{"formula": "AsNbO8Yb2", "sg": "I-4m2, #119", "xc": "HSE06+BSE", "binding energy of the lowest direct exciton [eV]": 0.965, "energy of the lowest bright exciton [eV]": 5.194, "refractive index at 589 nm with excitons": 1.991}
{"formula": "CsNaTe", "sg": "P4/nmm", "case": "holes", "xc": "r2SCAN + SOC", "highest power factor over relaxation time (300 K) [×10¹⁰ W/(m K² s)]": 3.8, "highest power factor over relaxation time (600 K) [×10¹⁰ W/(m K² s)]": 8.9, "highest power factor over relaxation time (900 K) [×10¹⁰ W/(m K² s)]": 16}
{"formula": "HoOCl", "sg": "P4/nmm", "xc": "r2SCAN", "vibrational free energy (50 K) [meV/atom]": 47, "vibrational free energy (100 K) [meV/atom]": 44, "vibrational free energy (200 K) [meV/atom]": 29, "vibrational free energy (298 K) [meV/atom]": 5, "vibrational free energy (600 K) [meV/atom]": -109, "vibrational free energy (1000 K) [meV/atom]": -317}
{"formula": "Ni5YZn7", "sg": "Imm2, #44", "xc": "r2SCAN", "elastic constant (C11) [GPa]": 228, "elastic constant (C12) [GPa]": 84.7, "elastic constant (C13) [GPa]": 77.2, "elastic constant (C22) [GPa]": 260, "elastic constant (C23) [GPa]": 63.4, "elastic constant (C33) [GPa]": 253}
{"formula": "Au2GaInO4", "sg": "P-3m1, #164", "xc": "strained cells' stresses (r2SCAN)", "longitudinal modulus, as AMSET was given it [GPa]": 212}
{"formula": "C3F3La2O9Y", "sg": "Amm2, #38", "xc": "HSE06+BSE", "remark": "doubtful", "binding energy of the lowest direct exciton [eV]": 1.628, "energy of the lowest bright exciton [eV]": 5.436, "refractive index at 589 nm with excitons": 1.806}
{"formula": "trifluorophosphine sulfide", "sg": "Pmn21, #31", "case": "under 0.5 GPa pressure", "xc": "PET-MAD-S 1.6+D3(BJ) (machine-learned potential)", "lowest optical phonon at the zone centre (negative if imaginary) [cm⁻¹]": 48.65}
{"formula": "rock-salt HfN", "sg": "Fm-3m", "xc": "r2SCAN", "resistivity rise at 300 K [% per K]": 0.40, "resistivity at 77 K [μΩ cm]": 2.3, "resistivity of 8nm wire along best of three axes at 300 K [μΩ cm]": 22, "current weighted mean free path at 300 K [nm]": 4.4, "Drude lifetime at 300 K [fs]": 3.6, "electronic thermal conductivity by Wiedemann Franz at 300 K [W/(m K)]": 47}
{"formula": "Br4CsKMg", "sg": "P21/m, #11", "xc": "r2SCAN+rVV10", "hole mass (along b) [m_e]": 0.50, "hole mass (at 5° from c) [m_e]": 30}
{"formula": "FrLi3S2", "sg": "P-3m1", "xc": "PBEsol", "hole mass (harmonic mean over directions) [m_e]": 2.463, "shear modulus (Hill average) [GPa]": 4.10, "Young's modulus (Hill average) [GPa]": 10.58, "elastic constant C11 [GPa]": 15.63, "elastic constant C12 [GPa]": 7.62}
{"formula": "calcium selenogallate", "sg": "Cccm, #66", "xc": "r2SCAN", "r2SCAN gap without the coupling [eV]": 2.11}
{"formula": "CoCu", "sg": "P3m1, #156", "xc": "optB88-vdW", "magnetic moment [μB/atom]": 0.76}
{"formula": "Bi2O8WY", "sg": "Cmmm, #65", "xc": "r2SCAN", "remark": "has imaginary modes", "most imaginary phonon frequency [cm-1]": -331}
{"formula": "MgO4Ru", "sg": "P2/c, #13", "xc": "r2SCAN", "percent change of axes for 1 percent of volume (a)": 0.45, "percent change of axes for 1 percent of volume (b)": 0.32, "percent change of axes for 1 percent of volume (c)": 0.24}
{"formula": "CuRh3Sb4Sr2", "sg": "P-4m2, #115", "xc": "r2SCAN", "states at the Fermi level per eV per atom of its element (Sr 4d)": 0.35, "states at the Fermi level per eV per atom of its element (Rh 4d)": 0.60, "states at the Fermi level per eV per atom of its element (Cu 3d)": 0.14, "states at the Fermi level per eV per atom of its element (Sb 5s)": 0.051, "states at the Fermi level per eV per atom of its element (Sb 5p)": 0.41}
{"formula": "a-B-N (35 at.% N, balance B, 2.160 g/cm3)", "xc": "r2SCAN with HSE06's shift", "remark": "a learned potential made the glass; this method failed a lab check: refractive index", "refractive index at 633 nm": 2.603}
{"formula": "AgPd6Ti", "sg": "P4/mmm, #123", "xc": "r2SCAN", "formation energy [eV/atom]": -0.37}
{"formula": "Cu2HgIn2S5", "sg": "Cm", "case": "Mg on In's site, site 2a at 0.79 0 0.81, in the growth that favours it most", "xc": "r2SCAN with HSE06 band edges", "formation energy with Fermi level at valence band top (charge 0) [eV]": 0.55, "formation energy with Fermi level at valence band top (charge -1) [eV]": 0.57}
{"formula": "AsP3", "sg": "R3m, #160", "case": "biaxially strained by -2.25% in the (0001) plane, cell otherwise fixed", "xc": "r2SCAN+D3(BJ)", "computed band gap [eV]": 0.00}
{"formula": "potassium graphite (KC8)", "xc": "r2SCAN", "wavelength (dip in reflectance) [nm]": 460, "reflectance (dip in reflectance) [%]": 1}
{"formula": "AsInN2Zr4", "sg": "P-6m2, #187", "xc": "r2SCAN", "permittivity at 633 nm (ε1)": 1.1, "permittivity at 633 nm (ε2)": 21}
{"formula": "CoCuSe2", "sg": "P63mc, #186", "xc": "r2SCAN+rVV10", "formation energy [eV/atom]": -0.17}
{"formula": "MgCoGa", "sg": "Imma", "xc": "r2SCAN", "formation energy [eV/atom]": -0.20}
{"formula": "B2H10In2N2O18P4", "sg": "P-1, #2", "xc": "r2SCAN", "electron Frohlich coupling": 2.51, "electron polaron binding [meV]": 192, "electron polaron mass [m_e]": 1.0, "hole Frohlich coupling": 8.39, "mean longitudinal polar phonon [meV]": 74}